Simulation summary

* epsilon-GaTe, ultrathin sheet, thickness of 3 layers: PBEsol+D3 cleavage energy E<sub>cl</sub> 0.34 J m⁻²
* SiV<sub>2</sub>MoO<sub>10</sub> in No. 81, ultrathin sheet, 1-layer slab: vdW-DF-C09 cleavage energy E<sub>cl</sub> 0.79 J m⁻²